At the r2SCAN+rVV10 level, Tl2HgSnS4 (I-42m) shows a density ρ of 6.98 g/cm³ and a cohesive energy per atom of 3.09 eV atom⁻¹. In experiments on Tl2HgSnS4 (I-42m), the density is 6.876 g/cm³ (tetragonal, calculated from X-ray cell).
At the r2SCAN meta-GGA level, SrCO3 (P21/m) shows a density ρ of 3.68 g/cm³ and a cohesive energy per atom of 6.03 eV atom⁻¹. In experiments on SrCO3 (strontianite, Pnma), the density is 3.7 g/cm³ (298 K).
According to r2SCAN meta-GGA, ThCoSb (Pnma) (spin-unpolarized) has a density ρ of 10.03 g/cm³ and a cohesive energy per atom of 5.03 eV atom⁻¹.
At the DFT (PBE) level, KSbO2 (C2/c) shows a density ρ of 3.97 g/cm³, a ΔE vs. competing phases of -30 meV atom⁻¹ and a cohesive energy per atom of 3.96 eV atom⁻¹.